Computed values

crystal, symmetry, system, method, remark, result
ZrSn₂F₈ (zirconium tin fluoride), P1̄, (001) facet, r²SCAN+rVV10, -, E_surf 0.1 J/m^2
BaNiO3-type barium zirconium selenide, -, -, r²SCAN+rVV10, elastically unstable, stiffness coefficient c11 79.6 GPa; stiffness coefficient c12 30.9 GPa; stiffness coefficient c13 14.3 GPa; stiffness coefficient c33 102 GPa; stiffness coefficient c44 -13.5 GPa
intermetallic NiAu₂Zn₄, I4/mmm, -, r2SCAN meta-GGA, -, principal EFG component Vzz at the Ni site -0.32 ×10²¹ V/m²; η of the EFG at Ni 0.00; size of the Ni NMR quadrupolar coupling CQ 1.26 MHz; position of the highest-frequency peak in the nickel NQR spectrum 0.629 MHz; principal EFG component Vzz at the Zn site 5.50 ×10²¹ V/m²; η of the EFG at Zn 0.35
hcp rhenium, P6₃/mmc, "neutral vacancy (V_Re), Re-rich", r2SCAN meta-GGA, -, formation energy E_f 3.3 eV